First-principles data

- Al3InAsSb3 [P3m1]: PBEsol unit cell volume 232.0 Å³, number of formula units Z 1
- hcp Ar: r2SCAN+D3(BJ) unit cell volume (2 atoms) 74.25 Å³
- Mo7GaSi15PO48 [P1]: r2SCAN+U unit cell volume (Z = 1) 850.3 Å³
- gallium nitride GaN [P-6m2]: r2SCAN+rVV10 unit cell volume 52.69 Å³, number of atoms in the cell 4, volume per atom 13.17 Å³